Computed values

## antiperovskite CInSc3 (Pm-3m, #221)
DFT (PBEsol) results
longitudinal acoustic velocity (polycrystalline average): 6.845 km/s
transverse wave speed c_T in a polycrystalline solid: 4.298 km/s
θ_D^el: 534.7 K